monoclinic ordered Mn₈Sn₀.₅Ge₀.₅ (No. 12), +2.4% uniaxial strain along [010] by PET-OMat-S (machine-learned potential) => atomic volume 11.6 Å³ per atom
tetragonal Sr₂CaGeO (No. 123) by MACE-MPA-0 (machine-learned potential) => atomic volume 24.3 Å³ per atom
TaNiP (P21/m) by r2SCAN meta-GGA => atomic volume 12.8 Å³ per atom
monoclinic Fe₄(C₂O₄)(PO₄)₂·2H₂O (No. 14) by r²SCAN+U+rVV10 => atomic volume 10.2 Å³ per atom
monoclinic Mg₄PdAg₅ (No. 12) by r2SCAN meta-GGA => atomic volume 17.4 Å³ per atom
orthorhombic Ga₃AsSb₂ (No. 25) by DFT (PBEsol) => atomic volume 26.5 Å³ per atom
Hf4V2Ge5 (Ibam) by PET-OMat-S (machine-learned potential) => atomic volume 17.0 Å³ per atom
monoclinic Mg₃TeSe₂ (No. 9) by HSE06 hybrid DFT => atomic volume 28.6 Å³ per atom